Crystal & Space group & Case & Method & ΔE$_{RPA}$ for H$_2$ evolution [eV per molecule] \\
\hline
KLaRuH6 & F-43m & reaction: release_H2 & the RPA on a reaction (on r2SCAN's orbitals) & 1.00 \\